Simulation summary

Calculations on triclinic MgFe2SbO6 (space group P1) with r2SCAN+U yield a volume of the conventional unit cell (Z = 1) of 108.2 Å³ and a volume per atom of 10.82 Å³.
With PET-OMat-S (machine-learned potential), we obtain for tetragonal AlInN2 (space group P-4m2) a volume of the conventional unit cell of 52.48 Å³ and a number of formula units Z of 1.
Calculations on monoclinic Ti6TaMoGe4 (space group C2/m) with HSE12s+SOC yield a volume of the conventional unit cell of 374.5 Å³ and a number of formula units Z of 2.
Calculations on MgTiFe4 (space group F-43m) with SevenNet-0 (machine-learned potential) yield a volume of the conventional unit cell of 310.1 Å³, a number of formula units Z of 4 and a volume per atom of 12.92 Å³.
Calculations on Ti3Nb3C4 (space group P3m1) with LDA yield a volume of the conventional unit cell (Z = 1) of 122.4 Å³.
With PBEsol, we obtain for Ti12Al2SnPb (space group P3m1) a volume of the conventional unit cell (16 atoms) of 270.8 Å³.
Calculations on perovskite lanthanum yttrium oxide with r2SCAN yield a volume of the conventional unit cell of 305.4 Å³ and a number of formula units Z of 4.
Calculations on rhombohedral Pt2Ga3Sn (space group R3m) with PBE yield a volume of the conventional unit cell (hexagonal axes, 18 atoms) of 352.3 Å³ and a volume per atom of 19.57 Å³.
With r2SCAN, we obtain for tetragonal Sr2Cu2MgO2Se2 (space group I4/mmm) a volume of the conventional unit cell of 302.2 Å³, a number of atoms in the cell of 18 and a volume per atom of 16.79 Å³.
With r2SCAN+rVV10, we obtain for rhombohedral GeP (germanium phosphide) (space group R-3m) a volume of the conventional unit cell (hexagonal axes, Z = 6) of 263.2 Å³ and a volume per atom of 21.93 Å³.
With r2SCAN, we obtain for rhombohedral In3AlP3Sb (space group R3m) a volume of the conventional unit cell (hexagonal axes) of 634.7 Å³ and a number of formula units Z of 3.
With PBEsol, we obtain for InAl2AsSb2 (space group Cm) a volume of the conventional unit cell of 346.0 Å³ and a number of formula units Z of 2.
With r2SCAN, we obtain for trigonal Pd2Ga3 (space group P-3m1) a volume of the conventional unit cell (5 atoms) of 81.17 Å³ and a volume per atom of 16.23 Å³.
Calculations on tetragonal PbZn4S5 (space group I4/mmm) with vdW-DF yield a volume of the conventional unit cell of 410.6 Å³ and a number of atoms in the cell of 20.
Calculations on tetragonal Sr2MnRh4Ge3 (space group P-4m2) with r2SCAN yield a volume of the conventional unit cell (Z = 1) of 187.0 Å³.
With revTPSS, we obtain for hexagonal vanadium diboride a volume of the conventional unit cell of 23.07 Å³ and a number of atoms in the cell of 3.
Calculations on Co2PtSi6 (space group P-3m1) with r2SCAN yield a volume of the conventional unit cell (9 atoms) of 122.0 Å³.
With PBEsol, we obtain for monoclinic ordered Ga0.5Al0.5BN2 (space group Cm) a volume of the conventional unit cell (16 atoms) of 132.2 Å³.
With HSE06, we obtain for monoclinic SnGe6C (space group Pm) a volume of the conventional unit cell of 167.8 Å³ and a number of atoms in the cell of 8.
Calculations on tetragonal ordered Cs0.5Rb0.5MgP (space group P4mm) with PET-MAD-S 1.6 (machine-learned potential) yield a volume of the conventional unit cell (6 atoms) of 167.7 Å³.
With HSE06, we obtain for antiperovskite Mg3AsN (space group Pm-3m) a volume of the conventional unit cell of 74.30 Å³, a number of formula units Z of 1 and a volume per atom of 14.86 Å³.
With r2SCAN+U, we obtain for triclinic Y2V2O7 (space group P-1) a volume of the conventional unit cell (Z = 2) of 319.9 Å³.
With r2SCAN+rVV10, we obtain for kusachiite (copper bismuthate) a volume of the conventional unit cell of 412.4 Å³ and a number of atoms in the cell of 28.
Calculations on rhombohedral MgHg3S4 (space group R3m) with MS0 yield a volume of the conventional unit cell (hexagonal axes) of 603.1 Å³, a number of formula units Z of 3 and a volume per atom of 25.13 Å³.
With r2SCAN, we obtain for tetragonal Sc2CoAl8 (space group P4/mmm) a volume of the conventional unit cell (11 atoms) of 179.6 Å³.
With PET-OMat-S (machine-learned potential), we obtain for orthorhombic SrHfO3 (strontium hafnate) (space group Imma) a volume of the conventional unit cell (20 atoms) of 277.8 Å³.
Calculations on Si2B6As (space group Ccce) with r2SCAN+rVV10 yield a volume of the conventional unit cell (72 atoms) of 860.4 Å³.
With r2SCAN+rVV10, we obtain for Ba3Ag4Bi4 (space group Immm) a volume of the conventional unit cell of 652.7 Å³ and a number of atoms in the cell of 22.
With SevenNet-0 (machine-learned potential), we obtain for hexagonal Ni3Fe (space group P6_3/mmc) a volume of the conventional unit cell (Z = 2) of 87.94 Å³.
Calculations on cubic EuCuH3 (space group Pm-3m) with r2SCAN yield a volume of the conventional unit cell of 49.80 Å³ and a number of atoms in the cell of 5.
With PET-OMat-S (machine-learned potential), we obtain for triclinic MnTiF6 (manganese(II) hexafluorotitanate) (space group P-1) a volume of the conventional unit cell of 125.7 Å³ and a number of atoms in the cell of 8.
Calculations on NaLi3Ti2O6 (space group C2/m) with r2SCAN yield a volume of the conventional unit cell of 225.8 Å³ and a number of formula units Z of 2.